First-principles data

Ag2 Ba1 In1 Sn1 [#44] by DFT-r2SCAN -> electric field gradient (EFG) V_zz at barium nuclei -5.12 ×10²¹ V/m², asymmetry parameter η of the Ba EFG tensor 0.40, magnitude of e²qQ/h at the Ba site 29.2 MHz, highest zero-field quadrupole resonance frequency of the Ba nuclei 15.0 MHz, electric field gradient (EFG) V_zz at indium nuclei -4.90 ×10²¹ V/m², asymmetry parameter η of the In EFG tensor 0.25
Mn3 Ni1 Pt4 [#139] by DFT-r2SCAN -> electric field gradient (EFG) V_zz at nickel nuclei 7.94 ×10²¹ V/m², asymmetry parameter η of the Ni EFG tensor 0.00, magnitude of e²qQ/h at the Ni site 31.1 MHz, highest zero-field quadrupole resonance frequency of the Ni nuclei 15.5 MHz
Ba5Sn2 [C2/c] by DFT-r2SCAN -> electric field gradient (EFG) V_zz at tin nuclei 5.79 ×10²¹ V/m², asymmetry parameter η of the Sn EFG tensor 0.37
Ag7ScF12 [R-3] by DFT-r2SCAN -> electric field gradient (EFG) V_zz at scandium nuclei 1.78 ×10²¹ V/m², asymmetry parameter η of the Sc EFG tensor 0.00, magnitude of e²qQ/h at the Sc site 9.46 MHz, highest zero-field quadrupole resonance frequency of the Sc nuclei 2.03 MHz